Computed values

Q: What does r²SCAN give for Li2Nd2Si3 (Cmcm)?
A: The intraband plasma frequency is 1.81 eV, the √⟨v_F²⟩ is 4.32 ×10⁵ m/s, the ρλ is 70.6 ×10⁻¹⁶ Ω m², the smallest principal plasma frequency is 1.42 eV, the maximum Drude plasma frequency is 2.01 eV and the resistivity–mean free path product along the best axis is 55.7 ×10⁻¹⁶ Ω m².

Q: What does r²SCAN give for orthorhombic BaAg2In5 (Immm, orthorhombic)?
A: The intraband plasma frequency is 4.81 eV, the √⟨v_F²⟩ is 8.40 ×10⁵ m/s, the ρλ is 18.6 ×10⁻¹⁶ Ω m², the smallest principal plasma frequency is 4.24 eV, the maximum Drude plasma frequency is 5.40 eV and the resistivity–mean free path product along the best axis is 14.8 ×10⁻¹⁶ Ω m².

Task: estimate the r²SCAN result for tetragonal TiNbPd2 (P4/mmm, tetragonal).
Answer: intraband plasma frequency 5.93 eV, √⟨v_F²⟩ 4.46 ×10⁵ m/s, ρλ 6.71 ×10⁻¹⁶ Ω m², smallest principal plasma frequency 5.57 eV, maximum Drude plasma frequency 6.58 eV and resistivity–mean free path product along the best axis 5.87 ×10⁻¹⁶ Ω m²

Q: What does r²SCAN give for FeB-type YCu (Pnma, orthorhombic)?
A: The intraband plasma frequency is 3.02 eV, the √⟨v_F²⟩ is 3.44 ×10⁵ m/s, the ρλ is 20.4 ×10⁻¹⁶ Ω m², the smallest principal plasma frequency is 2.88 eV, the maximum Drude plasma frequency is 3.25 eV and the resistivity–mean free path product along the best axis is 17.5 ×10⁻¹⁶ Ω m².

Task: estimate the r²SCAN result for Ba5Ga2Sb (I4/mcm).
Answer: intraband plasma frequency 1.77 eV, √⟨v_F²⟩ 3.34 ×10⁵ m/s, ρλ 56.0 ×10⁻¹⁶ Ω m², smallest principal plasma frequency 1.01 eV, maximum Drude plasma frequency 2.04 eV and resistivity–mean free path product along the best axis 42.6 ×10⁻¹⁶ Ω m²

Task: estimate the r²SCAN result for orthorhombic CrAlSi (Fdd2, orthorhombic).
Answer: intraband plasma frequency 2.71 eV, √⟨v_F²⟩ 4.14 ×10⁵ m/s, ρλ 30.1 ×10⁻¹⁶ Ω m², smallest principal plasma frequency 2.65 eV, maximum Drude plasma frequency 2.74 eV and resistivity–mean free path product along the best axis 27.3 ×10⁻¹⁶ Ω m²

Task: estimate the r²SCAN result for tetragonal LaScPd2 (P4/mmm, tetragonal).
Answer: intraband plasma frequency 5.27 eV, √⟨v_F²⟩ 4.93 ×10⁵ m/s, ρλ 9.16 ×10⁻¹⁶ Ω m², smallest principal plasma frequency 4.68 eV, maximum Drude plasma frequency 5.55 eV and resistivity–mean free path product along the best axis 8.39 ×10⁻¹⁶ Ω m²

Q: What does r²SCAN give for tetragonal Mg2Rh5AlSi2 (P4/mbm, tetragonal)?
A: The intraband plasma frequency is 2.99 eV, the √⟨v_F²⟩ is 4.69 ×10⁵ m/s, the ρλ is 27.8 ×10⁻¹⁶ Ω m², the smallest principal plasma frequency is 2.13 eV, the maximum Drude plasma frequency is 4.20 eV and the resistivity–mean free path product along the best axis is 14.3 ×10⁻¹⁶ Ω m².

Q: What does r²SCAN give for tetragonal Sr4AuIn3 (P4/mmm, tetragonal)?
A: The intraband plasma frequency is 4.75 eV, the √⟨v_F²⟩ is 7.26 ×10⁵ m/s, the ρλ is 17.3 ×10⁻¹⁶ Ω m², the smallest principal plasma frequency is 4.07 eV, the maximum Drude plasma frequency is 5.05 eV and the resistivity–mean free path product along the best axis is 15.2 ×10⁻¹⁶ Ω m².

Q: What does r²SCAN give for SrCu5Ga2 (Immm)?
A: The intraband plasma frequency is 5.60 eV, the √⟨v_F²⟩ is 7.04 ×10⁵ m/s, the ρλ is 11.6 ×10⁻¹⁶ Ω m², the smallest principal plasma frequency is 4.77 eV, the maximum Drude plasma frequency is 6.40 eV and the resistivity–mean free path product along the best axis is 9.20 ×10⁻¹⁶ Ω m².

Task: estimate the r²SCAN result for Pd4PtIn (Cmmm).
Answer: intraband plasma frequency 4.66 eV, √⟨v_F²⟩ 3.74 ×10⁵ m/s, ρλ 10.4 ×10⁻¹⁶ Ω m², smallest principal plasma frequency 4.14 eV, maximum Drude plasma frequency 5.24 eV and resistivity–mean free path product along the best axis 8.74 ×10⁻¹⁶ Ω m²

Task: estimate the r²SCAN result for tetragonal Mg2Cu (I4/mcm, tetragonal).
Answer: intraband plasma frequency 6.98 eV, √⟨v_F²⟩ 10.1 ×10⁵ m/s, ρλ 10.8 ×10⁻¹⁶ Ω m², smallest principal plasma frequency 6.70 eV, maximum Drude plasma frequency 7.12 eV and resistivity–mean free path product along the best axis 10.5 ×10⁻¹⁶ Ω m²

Q: What does r²SCAN give for orthorhombic La2Ga3Al5 (Ibam, orthorhombic)?
A: The intraband plasma frequency is 4.22 eV, the √⟨v_F²⟩ is 5.27 ×10⁵ m/s, the ρλ is 16.0 ×10⁻¹⁶ Ω m², the smallest principal plasma frequency is 3.90 eV, the maximum Drude plasma frequency is 4.64 eV and the resistivity–mean free path product along the best axis is 12.4 ×10⁻¹⁶ Ω m².

Task: estimate the r²SCAN result for tetragonal TiPd6Pt (P4/mmm, tetragonal).
Answer: intraband plasma frequency 4.06 eV, √⟨v_F²⟩ 3.05 ×10⁵ m/s, ρλ 11.1 ×10⁻¹⁶ Ω m², smallest principal plasma frequency 3.89 eV, maximum Drude plasma frequency 4.14 eV and resistivity–mean free path product along the best axis 10.6 ×10⁻¹⁶ Ω m²

Task: estimate the r²SCAN result for trigonal Ca3Ni2Cu2P4 (P-3m1, trigonal).
Answer: intraband plasma frequency 3.44 eV, √⟨v_F²⟩ 4.97 ×10⁵ m/s, ρλ 22.5 ×10⁻¹⁶ Ω m², smallest principal plasma frequency 0.37 eV, maximum Drude plasma frequency 4.21 eV and resistivity–mean free path product along the best axis 15.1 ×10⁻¹⁶ Ω m²

Q: What does r²SCAN give for orthorhombic Y2NiGe6 (Amm2, orthorhombic)?
A: The intraband plasma frequency is 4.06 eV, the √⟨v_F²⟩ is 7.49 ×10⁵ m/s, the ρλ is 24.0 ×10⁻¹⁶ Ω m², the smallest principal plasma frequency is 2.28 eV, the maximum Drude plasma frequency is 5.00 eV and the resistivity–mean free path product along the best axis is 16.1 ×10⁻¹⁶ Ω m².

Task: estimate the r²SCAN result for tetragonal LaRhGa4Ge2 (P4/mmm, tetragonal).
Answer: intraband plasma frequency 3.71 eV, √⟨v_F²⟩ 5.71 ×10⁵ m/s, ρλ 22.2 ×10⁻¹⁶ Ω m², smallest principal plasma frequency 3.54 eV, maximum Drude plasma frequency 3.78 eV and resistivity–mean free path product along the best axis 22.2 ×10⁻¹⁶ Ω m²

Task: estimate the r²SCAN result for hexagonal Nb3Rh2In3 (P-62m, hexagonal).
Answer: intraband plasma frequency 3.11 eV, √⟨v_F²⟩ 4.08 ×10⁵ m/s, ρλ 22.0 ×10⁻¹⁶ Ω m², smallest principal plasma frequency 2.76 eV, maximum Drude plasma frequency 3.72 eV and resistivity–mean free path product along the best axis 14.5 ×10⁻¹⁶ Ω m²

Task: estimate the r²SCAN result for hexagonal CaPd2B (P6222, hexagonal).
Answer: intraband plasma frequency 3.39 eV, √⟨v_F²⟩ 3.80 ×10⁵ m/s, ρλ 17.3 ×10⁻¹⁶ Ω m², smallest principal plasma frequency 2.99 eV, maximum Drude plasma frequency 4.08 eV and resistivity–mean free path product along the best axis 13.0 ×10⁻¹⁶ Ω m²

Q: What does r²SCAN give for Nb6VCu (I4/mmm)?
A: The intraband plasma frequency is 4.09 eV, the √⟨v_F²⟩ is 3.65 ×10⁵ m/s, the ρλ is 11.9 ×10⁻¹⁶ Ω m², the smallest principal plasma frequency is 2.77 eV, the maximum Drude plasma frequency is 4.61 eV and the resistivity–mean free path product along the best axis is 9.47 ×10⁻¹⁶ Ω m².

Q: What does r²SCAN give for YNiGe2 (Immm)?
A: The intraband plasma frequency is 3.95 eV, the √⟨v_F²⟩ is 5.30 ×10⁵ m/s, the ρλ is 17.9 ×10⁻¹⁶ Ω m², the smallest principal plasma frequency is 2.84 eV, the maximum Drude plasma frequency is 4.51 eV and the resistivity–mean free path product along the best axis is 14.0 ×10⁻¹⁶ Ω m².

Task: estimate the r²SCAN result for tetragonal YZr4Ru5 (P4/mmm, tetragonal).
Answer: intraband plasma frequency 4.27 eV, √⟨v_F²⟩ 6.93 ×10⁵ m/s, ρλ 19.9 ×10⁻¹⁶ Ω m², smallest principal plasma frequency 3.59 eV, maximum Drude plasma frequency 4.58 eV and resistivity–mean free path product along the best axis 17.2 ×10⁻¹⁶ Ω m²

Task: estimate the r²SCAN+rVV10 result for monoclinic La6BiSb2As3 (C2/m, monoclinic).
Answer: intraband plasma frequency 0.97 eV, √⟨v_F²⟩ 4.04 ×10⁵ m/s, ρλ 220 ×10⁻¹⁶ Ω m², smallest principal plasma frequency 0.92 eV, maximum Drude plasma frequency 1.01 eV and resistivity–mean free path product along the best axis 208 ×10⁻¹⁶ Ω m²

Q: What does r²SCAN give for monoclinic Sc4Mo2Sn3C3 (C2/c, monoclinic)?
A: The intraband plasma frequency is 2.23 eV, the √⟨v_F²⟩ is 3.51 ×10⁵ m/s, the ρλ is 41.1 ×10⁻¹⁶ Ω m², the smallest principal plasma frequency is 1.46 eV, the maximum Drude plasma frequency is 2.72 eV and the resistivity–mean free path product along the best axis is 32.2 ×10⁻¹⁶ Ω m².